Compound  Symmetry  Method  Calculated E$_{gap}$ [eV]
Sn$_{2}$Ti$_{6}$O  I4/mmm, tetragonal  r2SCAN meta-GGA  0.0